First-principles data

When Ti9Cr4Co (P63/mmc) is calculated with r2SCAN meta-GGA, the unit cell volume (Z = 2) is 438.8 Å³. We ran r2SCAN meta-GGA on Ag4BiP10 (R3m) and found that its unit cell volume (hexagonal axes, 45 atoms) is 941.0 Å³ and its volume per atom is 20.91 Å³. When YGa4N5 (R-3m) is calculated with PET-MAD-S 1.6 (machine-learned potential), the unit cell volume (hexagonal axes, 30 atoms) is 311.6 Å³. When zinc germanium dinitride (ZnGeN2) (R3m) is calculated with DFT (PBE), the unit cell volume (hexagonal axes, 12 atoms) is 143.5 Å³. We ran AM05 on gamma-titanium monoaluminide (P4/mmm) and found that its unit cell volume is 31.54 Å³ and its number of atoms in the cell is 2. We ran MEAM (force field) on Mn3FeCo4 (Pmm2) and found that its unit cell volume is 92.44 Å³, its number of atoms in the cell is 8 and its volume per atom is 11.55 Å³. When Mg2Zn2Se3S (C2) is calculated with PET-OMat-S (machine-learned potential), the unit cell volume is 388.9 Å³ and the number of formula units Z is 2. We ran r2SCAN+rVV10 on Tl4SeS2 (Cmcm) and found that its unit cell volume (28 atoms) is 821.0 Å³. When PtTiS4 (P-3m1) is calculated with r2SCAN+D4, the unit cell volume is 117.1 Å³ and the number of formula units Z is 1. We ran DFT (PBEsol) on lanthanum magnesium titanate (La2MgTiO6) (P21/c) and found that its unit cell volume is 241.0 Å³ and its number of atoms in the cell is 20. We ran r2SCAN+rVV10 on osmium disilicide (OsSi2) (Cmce) and found that its unit cell volume is 674.3 Å³ and its number of formula units Z is 16. We ran PET-OMat-S (machine-learned potential) on α′-Ag3In (Pm-3m) and found that its unit cell volume is 76.01 Å³ and its number of atoms in the cell is 4. We ran mBEEF on RhCu2Al3 (P-3m1) and found that its unit cell volume (Z = 1) is 77.60 Å³. We ran SevenNet-l3i5 (machine-learned potential) on Zr6PtSb2 (P-62m) and found that its unit cell volume is 200.4 Å³ and its number of atoms in the cell is 9. When CaLaN (P3m1) is calculated with r2SCAN+rVV10, the unit cell volume is 72.51 Å³, the number of formula units Z is 1 and the volume per atom is 24.17 Å³. We ran PET-OMAD-S (machine-learned potential) on Hf3ZrBi2P2 (P3m1) and found that its unit cell volume is 167.0 Å³, its number of atoms in the cell is 8 and its volume per atom is 20.87 Å³.